DFT results

Task: estimate the r2SCAN+rVV10 result for La4ScTe5 in R-3m, rhombohedral.
Answer: La 5d projected DOS at the Fermi level (states/eV per La atom) 0.92, La 4f projected DOS at the Fermi level (states/eV per La atom) 0.23, Sc 3d projected DOS at the Fermi level (states/eV per Sc atom) 1.47, Te 5s projected DOS at the Fermi level (states/eV per Te atom) 0.006 and Te 5p projected DOS at the Fermi level (states/eV per Te atom) 0.073

Task: estimate the DFT (r2SCAN) result for TmAu3Al7 in R-3c, rhombohedral.
Answer: Tm 5d projected DOS at the Fermi level (states/eV per Tm atom) 0.27, Au 5d projected DOS at the Fermi level (states/eV per Au atom) 0.035 and Al 3p projected DOS at the Fermi level (states/eV per Al atom) 0.16

Task: estimate the DFT (r2SCAN) result for Sr2CaAl in P4/mmm, tetragonal.
Answer: Sr 4d projected DOS at the Fermi level (states/eV per Sr atom) 0.61, Ca 3d projected DOS at the Fermi level (states/eV per Ca atom) 0.58 and Al 3p projected DOS at the Fermi level (states/eV per Al atom) 0.66

Q: What does r2SCAN+rVV10 give for SnVS3 in Pnma?
A: The Sn 5s projected DOS at the Fermi level (states/eV per Sn atom) is 0.15, the Sn 5p projected DOS at the Fermi level (states/eV per Sn atom) is 0.12, the V 3d projected DOS at the Fermi level (states/eV per V atom) is 1.00 and the S 3p projected DOS at the Fermi level (states/eV per S atom) is 0.22.

Task: estimate the DFT (r2SCAN) result for Sc2Co3Pt in R-3m, rhombohedral.
Answer: Sc 3d projected DOS at the Fermi level (states/eV per Sc atom) 0.33, Co 3d projected DOS at the Fermi level (states/eV per Co atom) 0.44 and Pt 5d projected DOS at the Fermi level (states/eV per Pt atom) 0.17

Q: What does DFT (r2SCAN) give for LaPt7Sb2P2 in I4/mmm?
A: The La 5d projected DOS at the Fermi level (states/eV per La atom) is 0.20, the La 4f projected DOS at the Fermi level (states/eV per La atom) is 0.031, the Pt 5d projected DOS at the Fermi level (states/eV per Pt atom) is 0.21, the Sb 5s projected DOS at the Fermi level (states/eV per Sb atom) is 0.077, the Sb 5p projected DOS at the Fermi level (states/eV per Sb atom) is 0.44 and the P 3p projected DOS at the Fermi level (states/eV per P atom) is 0.32.

Q: What does DFT (r2SCAN) give for Zr2Co3Ru in P63/mmc, hexagonal?
A: The Zr 4d projected DOS at the Fermi level (states/eV per Zr atom) is 0.60, the Co 3d projected DOS at the Fermi level (states/eV per Co atom) is 0.83 and the Ru 4d projected DOS at the Fermi level (states/eV per Ru atom) is 0.62.

Q: What does DFT (r2SCAN) give for Ba3Pd8In in R3m, rhombohedral?
A: The Ba 5d projected DOS at the Fermi level (states/eV per Ba atom) is 0.12, the Pd 4d projected DOS at the Fermi level (states/eV per Pd atom) is 0.48, the In 5s projected DOS at the Fermi level (states/eV per In atom) is 0.057 and the In 5p projected DOS at the Fermi level (states/eV per In atom) is 0.083.

Q: What does DFT (r2SCAN) give for MgNi2In2 in P-3m1, trigonal?
A: The Ni 3d projected DOS at the Fermi level (states/eV per Ni atom) is 0.49, the In 5s projected DOS at the Fermi level (states/eV per In atom) is 0.055 and the In 5p projected DOS at the Fermi level (states/eV per In atom) is 0.36.

Task: estimate the DFT (r2SCAN) result for ZrNbMo14 in Cmmm.
Answer: Zr 4d projected DOS at the Fermi level (states/eV per Zr atom) 0.25, Nb 4d projected DOS at the Fermi level (states/eV per Nb atom) 0.34 and Mo 4d projected DOS at the Fermi level (states/eV per Mo atom) 0.45

Q: What does DFT (r2SCAN) give for Y2Sc4Ge3O2 in I4/mmm, tetragonal?
A: The Y 4d projected DOS at the Fermi level (states/eV per Y atom) is 0.70, the Sc 3d projected DOS at the Fermi level (states/eV per Sc atom) is 0.74, the Ge 4s projected DOS at the Fermi level (states/eV per Ge atom) is 0.004, the Ge 4p projected DOS at the Fermi level (states/eV per Ge atom) is 0.16 and the O 2p projected DOS at the Fermi level (states/eV per O atom) is 0.034.

Task: estimate the r2SCAN+rVV10 result for BaNi4Bi12 in Im-3.
Answer: Ba 5d projected DOS at the Fermi level (states/eV per Ba atom) 0.36, Ni 3d projected DOS at the Fermi level (states/eV per Ni atom) 0.76, Bi 6s projected DOS at the Fermi level (states/eV per Bi atom) 0.076 and Bi 6p projected DOS at the Fermi level (states/eV per Bi atom) 0.48

Q: What does DFT (r2SCAN) give for Ca4HfNb3N8 in R-3m?
A: The Ca 3d projected DOS at the Fermi level (states/eV per Ca atom) is 0.15, the Hf 5d projected DOS at the Fermi level (states/eV per Hf atom) is 0.25, the Nb 4d projected DOS at the Fermi level (states/eV per Nb atom) is 0.89 and the N 2p projected DOS at the Fermi level (states/eV per N atom) is 0.13.

Q: What does DFT (r2SCAN) give for LiCrN2 in Pna21, orthorhombic?
A: The Cr 3d projected DOS at the Fermi level (states/eV per Cr atom) is 0.65 and the N 2p projected DOS at the Fermi level (states/eV per N atom) is 0.18.

Q: What does DFT (r2SCAN) give for Cu2TeS in R3m, rhombohedral?
A: The Cu 3d projected DOS at the Fermi level (states/eV per Cu atom) is 0.54, the Te 5s projected DOS at the Fermi level (states/eV per Te atom) is 0.016, the Te 5p projected DOS at the Fermi level (states/eV per Te atom) is 1.24 and the S 3p projected DOS at the Fermi level (states/eV per S atom) is 0.81.

Q: What does DFT (r2SCAN) give for Tl3Cr2HfSe6 in C2/m?
A: The Tl 6s projected DOS at the Fermi level (states/eV per Tl atom) is 0.025, the Tl 6p projected DOS at the Fermi level (states/eV per Tl atom) is 0.37, the Cr 3d projected DOS at the Fermi level (states/eV per Cr atom) is 0.32, the Hf 5d projected DOS at the Fermi level (states/eV per Hf atom) is 0.087 and the Se 4p projected DOS at the Fermi level (states/eV per Se atom) is 0.046.

Task: estimate the DFT (r2SCAN) result for Hf2Ti3Sb2 in C2/m.
Answer: Hf 5d projected DOS at the Fermi level (states/eV per Hf atom) 0.42, Ti 3d projected DOS at the Fermi level (states/eV per Ti atom) 0.76, Sb 5s projected DOS at the Fermi level (states/eV per Sb atom) 0.011 and Sb 5p projected DOS at the Fermi level (states/eV per Sb atom) 0.068